formula & space group & theory & computed direct–fundamental quasiparticle gap difference (G₀W₀, electron–hole interaction neglected) [eV] \\
\hline
CdZn$_{4}$S$_{5}$ & I-4 & G0W0 from r2SCAN & 0.00 \\